Simulation summary

At the r2SCAN level, LaAg2Si2 [I4/mmm] shows a cell volume V of 197.8 Å³, a number of formula units Z of 2 and a volume per atom of 19.78 Å³. At the r2SCAN+rVV10 level, K2BeTe2 [Ibam] shows a cell volume V (20 atoms) of 646.2 Å³. According to PET-OMAD-S (machine-learned potential), SiGe [R-3m] has a cell volume V (hexagonal axes, 12 atoms) of 255.1 Å³. According to r2SCAN, Mg8Au2In [C2/m] has a cell volume V of 481.4 Å³ and a number of atoms in the cell of 22. At the r2SCAN+U level, BaNi2TiO6 [C2/m] shows a cell volume V of 1861 Å³ and a number of formula units Z of 16. According to LDA, NpS [Fm-3m] has a cell volume V of 153.5 Å³, a number of formula units Z of 4 and a volume per atom of 19.19 Å³. According to MACE-MPA-0 (machine-learned potential), NaBiTe2 [R-3m] has a cell volume V (hexagonal axes) of 403.0 Å³, a number of atoms in the cell of 12 and a volume per atom of 33.59 Å³. At the LDA level, Ba2CaSb2 [P-3m1] shows a cell volume V of 190.7 Å³ and a number of atoms in the cell of 5. According to r2SCAN, Pt5AgGe [P4/mmm] has a cell volume V of 112.8 Å³ and a number of formula units Z of 1. At the LDA level, Ta3Pb3SeS5 [P31m] shows a cell volume V (12 atoms) of 254.7 Å³. At the r2SCAN+U level, Ca2MoO4 [C2/m] shows a cell volume V of 205.8 Å³ and a number of formula units Z of 2. At the mBEEF level, Sr5CaAg4Zn2 [C2/m] shows a cell volume V (24 atoms) of 709.9 Å³ and a volume per atom of 29.58 Å³.